a-Al2O3 covered by Tl3Ti by r2SCAN with HSE06 band edges (remark: a learned potential made the glass; doubtful) => hole barrier height 4.468 eV
P21/m Nb2Se3 (10-1) on top of I23 Bi12SiO20 (100) by r2SCAN+rVV10 with HSE06 band edges (remark: this method failed a lab check: a barrier's change between two metals on one substrate) => hole barrier height 2.60 eV
a-HfO2 covered by Sc3Al by r2SCAN with HSE06 band edges (remark: a learned potential made the glass; doubtful) => hole barrier height 4.50 eV
a-HfSiO4 covered by crystalline W3TiN4 by r2SCAN with HSE06 band edges (remark: a learned potential made the glass; doubtful) => hole barrier height 3.84 eV
a-HfO2 covered by Al3Ta by r2SCAN with HSE06 band edges (remark: a learned potential made the glass; doubtful) => hole barrier height 4.298 eV
a-Ta0.6Dy0.4O2.1–4H-SiC interface by r2SCAN with hybrid band edges (remark: a learned potential made the glass; 4f levels left out) => valence band offset (barrier for holes) 2.558 eV
a-SiO2 covered by Rh3La by r2SCAN with HSE06 band edges (remark: a learned potential made the glass; doubtful) => hole barrier height 5.56 eV
a-Hf0.7Al0.3O1.85–GaN interface by r2SCAN with hybrid band edges (remark: a learned potential made the glass) => valence band offset (barrier for holes) 0.964 eV
a-HfO2 covered by Nb3W by r2SCAN with HSE06 band edges (remark: a learned potential made the glass; doubtful) => hole barrier height 4.088 eV
Sn3W on amorphous Al2O3 by r2SCAN with HSE06 band edges (remark: a learned potential made the glass; doubtful) => hole barrier height 4.045 eV
a-ZrO2 covered by Ir3Hf by r2SCAN with HSE06 band edges (remark: a learned potential made the glass; doubtful) => hole barrier height 3.472 eV
largely disordered HfIr on amorphous HfO2 with 7 O/nm² between them by r2SCAN with HSE06 band edges (remark: a learned potential made the glass; doubtful) => hole barrier height 3.92 eV